Simulation summary

monoclinic PtSeO5 (space group P21/c, no. 14)
functional: r²SCAN+rVV10
volume of the unit cell (28 atoms): 294.0 Å³

monoclinic Sn2Si3Se6 (space group C2, no. 5)
functional: PET-MAD-S 1.6 (machine-learned potential)
unit cell volume: 535.4 Å³
number of atoms in the cell: 22

hexagonal YZr3B8 (space group P6/mmm, no. 191)
functional: DFT-PBE
conventional cell volume: 128.1 Å³
number of atoms in the cell: 12

monoclinic ordered FeTaTe0.5Se2.5 (space group Pm, no. 6)
functional: rVV10
remark: not the ground state
volume of the unit cell: 224.1 Å³
number of atoms in the cell: 10

orthorhombic ordered Zr0.5Ti0.5Si2 (space group F222, no. 22)
functional: PET-OMat-S (machine-learned potential)
volume of the unit cell: 372.7 Å³
number of atoms in the cell: 24

trigonal Cm2TeS2 (space group P-3m1, no. 164)
functional: r²SCAN+rVV10
cell volume (5 atoms): 137.8 Å³

rhombohedral LiCd4As3 (space group R-3m, no. 166)
functional: DFT-r2SCAN
conventional cell volume (hexagonal axes, 24 atoms): 561.4 Å³
volume per atom: 23.39 Å³

monoclinic Nb2V2Si3 (space group C2/m, no. 12)
functional: DFT-HSE06
cell volume (14 atoms): 201.1 Å³
volume per atom: 14.37 Å³

monoclinic ZrPt2NiSi4 (space group Pm, no. 6)
functional: PET-OMat-S (machine-learned potential)
cell volume V: 124.8 Å³
number of atoms in the cell: 8

VNiSi (space group P-62m)
functional: DFT-HSE06
remark: not the ground state
cell volume V (9 atoms): 109.6 Å³

CoAuSn8 (space group C222)
functional: DFT-PBEsol
cell volume (20 atoms): 463.0 Å³

orthorhombic MnFeCoNi (space group Pmm2, no. 25)
functional: DFT-PBEsol
cell volume V (Z = 1): 41.37 Å³
volume per atom: 10.34 Å³

orthorhombic Gd3NiSi2 (space group Pnma, no. 62)
functional: DFT-r2SCAN
conventional cell volume: 537.6 Å³
number of formula units Z: 4

orthorhombic CaAgSi2 (space group Cmcm, no. 63)
functional: DFT-r2SCAN
volume of the conventional unit cell: 316.6 Å³
number of atoms in the cell: 16

tetragonal ordered Na0.5K0.5Cl (space group P4/mmm, no. 123)
functional: DFT-PBE
unit-cell volume: 114.0 Å³
number of atoms in the cell: 4

tetragonal AuSbS2 (space group P4mm, no. 99)
functional: PBE+D3(BJ)
unit cell volume (Z = 1): 86.10 Å³
volume per atom: 21.53 Å³

B1 KF
functional: RPBE
unit cell volume (Z = 4): 174.0 Å³

tetragonal CsRbTeF4Br2 (space group I-4m2, no. 119)
functional: DFT-HSE06
volume of the conventional unit cell: 551.9 Å³
number of atoms in the cell: 18
volume per atom: 30.66 Å³

Cd3BeO4 (space group Pmn21)
functional: DFT-r2SCAN
cell volume: 210.7 Å³
number of atoms in the cell: 16

monoclinic Zn3TeO6 (space group C2/c, no. 15)
functional: DFT-r2SCAN
volume of the unit cell: 1361 Å³
number of atoms in the cell: 120

orthorhombic Sr2Cu3P4 (space group Ibam, no. 72)
functional: DFT-r2SCAN
unit cell volume (Z = 4): 658.4 Å³
volume per atom: 18.29 Å³

tetragonal BiSi2TaO8 (space group I-4m2, no. 119)
functional: DFT-PBE
cell volume V (Z = 2): 283.5 Å³

tetragonal CaCo2Si2 (space group I4/mmm, no. 139)
functional: SG4
unit cell volume (Z = 2): 145.2 Å³

tetragonal Mg2Sc2Zr (space group I4/mmm, no. 139)
functional: DFT-PBEsol
conventional cell volume (Z = 2): 227.5 Å³
volume per atom: 22.75 Å³